Q: What does vdW-DF-cx give for BaYLiAg (I4/mmm)?
A: The cell volume (Z = 4) is 447.4 Å³.

Q: What does LAK give for CdZnSSe (Pmm2)?
A: The cell volume is 100.2 Å³ and the number of formula units Z is 1.

Q: What does r2SCAN+rVV10 give for K3Li9Bi4 (Pm-3m)?
A: The cell volume is 368.6 Å³, the number of formula units Z is 1 and the volume per atom is 23.04 Å³.

Task: estimate the r2SCAN+rVV10 result for NdReB2O8 (P-1).
Answer: cell volume 325.4 Å³, number of atoms in the cell 24 and volume per atom 13.56 Å³

Q: What does optB88-vdW give for copper(I) chloride (CuCl) (P4/nmm) (remark: doubtful: it relaxed to a cell whose proportions differ from the given one's by over 8%)?
A: The cell volume (4 atoms) is 76.60 Å³ and the volume per atom is 19.15 Å³.

Q: What does r2SCAN give for RuCuBi2O6 (R3) (remark: not the ground state; doubtful: this method may have relaxed the cell to another structure than the given one)?
A: The cell volume (hexagonal axes) is 379.4 Å³ and the number of formula units Z is 3.

Q: What does B3LYP give for α-CoI2 (P-3m1) (remark: it relaxed far from the starting structure)?
A: The cell volume (3 atoms) is 148.9 Å³ and the volume per atom is 49.62 Å³.

Task: estimate the PBEsol result for InAlPAs (P3m1).
Answer: cell volume 96.08 Å³ and number of atoms in the cell 4

Task: estimate the MS0 result for Ba3MgO (Pm-3m).
Answer: cell volume (5 atoms) 175.2 Å³

Task: estimate the PET-OMat-S (machine-learned potential) result for YCo2Au2As2 (Pm).
Answer: cell volume 241.0 Å³, number of atoms in the cell 14 and volume per atom 17.22 Å³

Q: What does rev-vdW-DF2 give for Tl4OsO5 (I4)?
A: The cell volume is 393.6 Å³, the number of atoms in the cell is 20 and the volume per atom is 19.68 Å³.

Q: What does r2SCAN give for NbSbO5 (C2/c)?
A: The cell volume (28 atoms) is 342.4 Å³.